Calculated properties

Q: What does r2SCAN give for Fe₃Co₄Si(101) surface (I4/mmm) (terminated by a half layer of Si, with Co beneath)?
A: The surface energy is 2.77 J m-2.